compound & space group & functional & result \\
\hline
CuGa2AsTe2 & #119 & HSE06 & volume of the conventional unit cell (12 atoms) 311.5 Å³ \\
LuGa11Al4P16 & I-42m & r²SCANh & conventional cell volume 1329 Å³; number of atoms in the cell 64 \\
RbZnSb & #194 & HSEsol & unit cell volume (6 atoms) 196.9 Å³; volume per atom 32.82 Å³ \\
Sn3Ge5 & #160 & GFN1-xTB (tight binding) & cell volume V (hexagonal axes) 662.6 Å³; number of formula units Z 3 \\
LuTeF7 & #2 & r²SCAN+D4 & unit-cell volume 254.5 Å³; number of atoms in the cell 18 \\
B27 TiSi & - & PBE & cell volume V (8 atoms) 119.6 Å³; volume per atom 14.95 Å³ \\
Ge2Sb2Te5 & #8 & PBEsol & volume of the unit cell (Z = 2) 538.7 Å³ \\
TaSiC2 & #156 & PBEsol & unit cell volume (16 atoms) 194.2 Å³; volume per atom 12.13 Å³ \\
Ba2PbWO6 & C2/m & r2SCAN & unit cell volume (Z = 2) 323.9 Å³ \\
NaInSe2 & #166 & r²SCAN+rVV10 & unit cell volume (hexagonal axes) 283.8 Å³; number of atoms in the cell 12; volume per atom 23.65 Å³ \\
TlBaScCl6 & #163 & r²SCAN+rVV10 & volume of the conventional unit cell 568.3 Å³; number of atoms in the cell 18 \\
CoScTe & #216 & r²SCAN+rVV10 & conventional cell volume (12 atoms) 216.0 Å³ \\